Simulation summary

DFT-r2SCAN run on tetragonal ZrPt9In2 (space group P4/mmm) finished: reflectance at a wavelength of 450 nm = 63 %, reflectance at a wavelength of 550 nm = 62 %, reflectance at a wavelength of 633 nm = 63 %, reflectance at a wavelength of 650 nm = 62 %
DFT-r2SCAN run on monoclinic La2Ni2Ge (space group C2/c) finished: reflectance at a wavelength of 450 nm = 55 %, reflectance at a wavelength of 550 nm = 52 %, reflectance at a wavelength of 633 nm = 53 %, reflectance at a wavelength of 650 nm = 53 %
DFT-r2SCAN run on trigonal Sc3RuIr2 (space group P-3m1) finished: reflectance at a wavelength of 450 nm = 36 %, reflectance at a wavelength of 550 nm = 45 %, reflectance at a wavelength of 633 nm = 59 %, reflectance at a wavelength of 650 nm = 60 %
DFT-r2SCAN run on cubic ScMgPdAl (space group F-43m) finished: reflectance at a wavelength of 450 nm = 38 %, reflectance at a wavelength of 550 nm = 45 %, reflectance at a wavelength of 633 nm = 59 %, reflectance at a wavelength of 650 nm = 58 %
DFT-r2SCAN run on YScB12 (space group P4/mmm) finished: reflectance at a wavelength of 450 nm = 31 %, reflectance at a wavelength of 550 nm = 27 %, reflectance at a wavelength of 633 nm = 14 %, reflectance at a wavelength of 650 nm = 12 %
DFT-r2SCAN run on monoclinic Ba2Pt2In3Sn (space group Cm) finished: reflectance at a wavelength of 450 nm = 45 %, reflectance at a wavelength of 550 nm = 48 %, reflectance at a wavelength of 633 nm = 51 %, reflectance at a wavelength of 650 nm = 52 %
DFT-r2SCAN run on rhombohedral Pd5Zn (space group R32) finished: reflectance at a wavelength of 450 nm = 58 %, reflectance at a wavelength of 550 nm = 61 %, reflectance at a wavelength of 633 nm = 63 %, reflectance at a wavelength of 650 nm = 63 %
DFT-r2SCAN run on rhombohedral LaAmO4 (space group R-3m) finished: reflectance at a wavelength of 450 nm = 17 %, reflectance at a wavelength of 550 nm = 19 %, reflectance at a wavelength of 633 nm = 23 %, reflectance at a wavelength of 650 nm = 22 %
DFT-r2SCAN run on hexagonal La3RhIn3Ge2 (space group P-62m) finished: reflectance at a wavelength of 450 nm = 52 %, reflectance at a wavelength of 550 nm = 49 %, reflectance at a wavelength of 633 nm = 53 %, reflectance at a wavelength of 650 nm = 52 %
DFT-r2SCAN run on orthorhombic Au5Zn3 (space group Cmmm) finished: reflectance at a wavelength of 450 nm = 61 %, reflectance at a wavelength of 550 nm = 68 %, reflectance at a wavelength of 633 nm = 77 %, reflectance at a wavelength of 650 nm = 78 %
DFT-r2SCAN run on trigonal Sc4CNS2 (space group P-3m1) finished: reflectance at a wavelength of 450 nm = 35 %, reflectance at a wavelength of 550 nm = 34 %, reflectance at a wavelength of 633 nm = 33 %, reflectance at a wavelength of 650 nm = 33 %
DFT-r2SCAN run on tetragonal Mg5Al2Sn (space group I4/mcm) finished: reflectance at a wavelength of 450 nm = 77 %, reflectance at a wavelength of 550 nm = 75 %, reflectance at a wavelength of 633 nm = 75 %, reflectance at a wavelength of 650 nm = 76 %